Simulation summary

We ran r2SCAN+rVV10 on cubic ZrN(100) deposited on fluorite-type NiSi2(111) and found that its work of separation per unit area is 2.08 J/m2, its shortest nearest-neighbor distance across the interface is 1.93 Å and its work function difference (ZrN minus NiSi2) is -2.46 eV.